Q: What does r2SCAN meta-GGA give for Sc4Pd2In5 (P2/m)?
A: The average Bader charge of Sc is 1.51 e, the average Bader charge of Pd is -1.46 e and the average Bader charge of In is -0.62 e.

Task: estimate the r2SCAN meta-GGA result for Pd2Pt (I4/mmm).
Answer: crystallographic density D_x 15 g/cm3

Task: estimate the r2SCAN+rVV10 result for Cs2CoNbS4 (P-1).
Answer: net magnetization 0.097 T

Task: estimate the PBEsol+SOC result for CdMn2TiO6 (R3).
Answer: maximum site-projected spin moment 4.309 μ_B and largest single-atom μ_orb (magnitude) 0.021 μ_B